First-principles data

monoclinic MgGa₆Sn₂ in #12 was studied in r2SCAN meta-GGA, where its calculated band-gap energy equals 0.00 eV. tetragonal CuGeTe₂ in #122 was studied in r2SCAN meta-GGA, where its volumetric mass density equals 5.55 g/cm^3, its formation energy ΔEcp relative to the most competing phases equals 131 meV/atom, its atomization energy per atom equals 3.06 eV atom⁻¹ and its N(EF) equals 0.84 per eV per atom. Within r2SCAN+U, orthorhombic NiTi₂O₅ in #63 (T = 600 K) is found to have a 50% quantile of the κL-weighted phonon frequency distribution of 70 1/cm and a 90% quantile of the κL-weighted phonon frequency distribution of 310 1/cm. orthorhombic MgTeO₄ in #30 was studied in r2SCAN meta-GGA, where its upper bound on the polarization switching barrier equals 158 meV/atom, its upper limit on the depth of the polar energy well equals 158 meV/atom, its upper limit of the intrinsic coercive field equals 59.5 MV/cm and its energy difference ΔE (non-polar reference minus polar structure) equals 158 meV/atom. CaAg6Zn6 in Immm was studied in r2SCAN meta-GGA, where its spectral width of the hyperbolic regime equals 0.00 eV and its average interband ε₂ between 800 and 2500 nm equals 56. A Nbᵢ center in orthorhombic ScNbO₄ in #30 was studied in DD-RSH-CAM (remark: further charges may be stable), where its ε(4+/5+) − Ev equals 3.35 eV, its Ec − ε(4+/5+) equals 2.56 eV, its ε(3+/4+) − Ev equals 3.47 eV, its Ec − ε(3+/4+) equals 2.43 eV, its ε(+/3+) − Ev equals 4.20 eV and its Ec − ε(+/3+) equals 1.71 eV. Nb2Co2SiGe in P21/m (2 + 2 superlattice) was studied in optB86b-vdW, where its electronic density of states near the Fermi level (within about 0.4 eV) equals 0.590 states/eV per atom. Within r2SCAN with HSE06 band edges, a Cu_Ta center in cubic ordered Cu₃Ta₀.₅Nb₀.₅Se₄ in #216 is found to have an unpaired electron number in the q = +1 state of 1, an unpaired electron number in the q = -1 state of 3 and an unpaired electron number in the q = -2 state of 2. Within r2SCAN meta-GGA, monoclinic BaY₄Si₅O₁₇ in #11 (remark: without LO-TO splitting) is found to have a maximum zone-center phonon frequency (no LO-TO splitting) of 1133 1/cm. B on Be's site next to interstitial H in wurtzite BeO in P63mc was studied in HSE06 hybrid DFT, where its metastable ε(2-/-) − Ev equals 7.06 eV, its metastable Ec − ε(2-/-) equals 2.52 eV, its metastable ε(3-/2-) − Ev equals 8.74 eV and its metastable Ec − ε(3-/2-) equals 0.84 eV. orthorhombic SrCaPdCu in #38 was studied in r2SCAN meta-GGA, where its Vzz(Cu) equals 4.63 ×10²¹ V/m², its quadrupole asymmetry parameter for copper equals 0.38, its absolute value of the nuclear quadrupole coupling constant of copper equals 24.6 MHz and its highest pure quadrupole resonance frequency of copper equals 12.6 MHz. monoclinic ordered In₀.₅Ga₁.₅O₃ in #8 (T = 600 K) was studied in r2SCAN meta-GGA, where its cubic anharmonicity of the forces at classical thermal amplitudes as a percentage of the harmonic term equals 21, its percentage share of four-phonon interactions in the scattering of heat-conducting phonons equals 21 and its 100 × κC/(κP + κC) equals 29. orthorhombic ordered Sn₀.₆Ge₀.₄ in #44 was studied in PET-OMat-S (machine-learned potential), where its lowest zone-center optical phonon frequency (negative if imaginary) equals 35.99 1/cm. Within r2SCAN meta-GGA, orthorhombic ordered TiGe₀.₅Si₁.₅ in #59 is found to have an ωp of 3.0 eV, a r.m.s. band velocity at the Fermi level of 0.47 ×10⁶ m/s, a DOS at EF summed over both spin channels of 0.22 per eV per atom, an electron–phonon coupling constant λ of 0.17, an electron-phonon coupling parameter for transport of 0.17 and a phonon energy at 50% of the integrated transport EPC strength λtr of 35 meV. Within r2SCAN and r2SCAN+rVV10, WCl6 in P-3m1 is found to have a high-frequency relative permittivity of 4.55, an ionic permittivity of 2.39, a refraction index of 2.13, an optical anisotropy Δn of 0.154, a reflectance R (hν < Eg) of 0.131 and an electronic dipole polarizability of 22.8 Å³ per formula unit. Within HSE06 hybrid DFT, a Beᵢ center in orthorhombic HgBeS₂ in #33 (remark: further charges may be stable) is found to have an ε(0/2+) − Ev of 1.99 eV and an Ec − ε(0/2+) of 0.59 eV. Within r2SCAN meta-GGA, orthorhombic Y₄CuAu₃ in #25 is found to have a heat of formation of -0.77 eV atom⁻¹. Within HSE06 with spin–orbit coupling, orthorhombic CaIr₂B₂ in #70 is found to have a Seebeck coefficient along c at zero doping and T = 300 K of 27 μV K⁻¹, a Seebeck coefficient along c at zero doping and T = 600 K of 53 μV K⁻¹ and a Seebeck coefficient along c at zero doping and T = 900 K of 74 μV K⁻¹. Within PET-OMat-S (machine-learned potential), orthorhombic IrCuGaAl in #67 is found to have a lowest zone-center optical phonon frequency (negative if imaginary) of 82.91 1/cm. wolframite InTaO₄ in #13 was studied in derived from AMSET without the carriers' screening of phonons (r2SCAN's bands fitted to HSE06's, with spin-orbit coupling), and from the phonons' Boltzmann equation (r2SCAN), where its dimensionless figure of merit at 600 K, optimized over hole concentration, with the phonon thermal conductivity scaled from 300 K equals 0.042. tetragonal CaLa₂Mg₅ in #139 was studied in r2SCAN meta-GGA, where its σ_abs/V for a small spherical nanoparticle in water at λ = 400–700 nm equals 21 μm²/μm³ and its σ_abs/V for a small spherical nanoparticle in water at λ = 700–1350 nm equals 5.5 μm²/μm³. Within DFT (PBEsol), a P_Se center in a sheet of ordered HfS₁.₅Se₀.₅ (1/6 substitution) (remark: doubtful) is found to have an energy of substitution of 2.12 eV. Within r2SCAN meta-GGA, amorphous SiO2 on GaN (remark: a learned potential made the glass) is found to have an insulator density of 2.31 g/cm^3 and an optical permittivity of the dielectric of 2.18. orthorhombic NdRh₂Cd in #51 was studied in r2SCAN meta-GGA (remark: without LO-TO splitting), where its maximum zone-center phonon frequency (no LO-TO splitting) equals 222 1/cm.